Computed values

PBEsol run on RbPb2Cl5 in I4/mcm finished: net magnetic moment μ = 0.00 μB per atom
r²SCAN+rVV10 run on LaGeCl in R-3m finished: theoretical bandgap = 0.00 eV
r²SCAN+rVV10 run on Na2UO4 in Cmmm finished: mass density = 5.23 g/cm^3, decomposition energy (negative if stable) = 70 meV per atom, atomisation energy per atom = 5.57 eV atom⁻¹; vs expt.: density = 5.71 g/cm³ (orthorhombic)
PET-OMat-S (machine-learned potential) run on α-AlF3 in R-3c, +1.5% biaxial strain in the (0001) plane finished: average κL at 300 K = 14.26 W/m-K, lattice contribution to the thermal conductivity normal to the c axis at 300 K = 13.68 W/m-K, phonon thermal conductivity along the c-axis at 300 K = 15.42 W/m-K, isotopically pure lattice thermal conductivity κ_pure at 300 K, averaged over x, y and z = 14.26 W/m-K; vs expt.: AlF3 (phase not stated): thermal conductivity = 0.31 W/(m K) (cross-plane, 0.194-0.544 um film on sapphire)